{"formula": "BeZnSi2As4", "sg": "I-4", "xc": "HSE06", "volume of the unit cell [Å³]": 323.4, "number of formula units Z": 2, "volume per atom [Å³]": 20.21}
{"formula": "2H-LiTaS2", "xc": "WC", "volume of the unit cell [Å³]": 123.2, "number of formula units Z": 2}
{"formula": "CsZn4Sb2As", "sg": "P4/mmm", "xc": "PBEsol", "volume of the unit cell [Å³]": 204.2, "number of atoms in the cell": 8}
{"formula": "BaMg2SbAs", "sg": "C2/m", "xc": "PET-OMAD-S (machine-learned potential)", "volume of the unit cell [Å³]": 579.5, "number of atoms in the cell": 20}
{"formula": "Ca-Mg-Ag compound Ca2Mg3Ag2", "sg": "C2/m", "xc": "r2SCAN", "volume of the unit cell (Z = 2) [Å³]": 346.4}
{"formula": "CsMnPtF5 (cesium manganese platinum fluoride)", "sg": "Imma", "xc": "PBE+U", "volume of the unit cell [Å³]": 584.6, "number of atoms in the cell": 32, "volume per atom [Å³]": 18.27}
{"formula": "Ti4AlC2Se", "sg": "P-6m2", "xc": "PBEsol", "volume of the unit cell (8 atoms) [Å³]": 107.1, "volume per atom [Å³]": 13.39}
{"formula": "InB3Sb2As2", "sg": "Amm2", "xc": "TM", "volume of the unit cell (Z = 2) [Å³]": 298.7}
{"formula": "V-Mo-Rh compound V4Mo3Rh", "sg": "Pmmm", "xc": "r2SCAN", "volume of the unit cell (8 atoms) [Å³]": 112.6}
{"formula": "Sr4CoN3 (strontium cobalt nitride)", "sg": "Pmmm", "xc": "r2SCAN", "volume of the unit cell [Å³]": 714.2, "number of formula units Z": 4}
{"formula": "Ta-W compound TaW", "sg": "Cmme", "xc": "EAM (force field)", "volume of the unit cell (Z = 4) [Å³]": 134.5}
{"formula": "PoSbBr", "sg": "P3m1", "xc": "HSE06+D3(BJ)", "volume of the unit cell [Å³]": 94.81, "number of atoms in the cell": 3}